Calculated properties

Within MACE-MPA-0 (machine-learned potential), WMoCuAl$_{5}$ [#123] is found to have a unit-cell volume of 114.3 Å³ and a number of atoms in the cell of 8.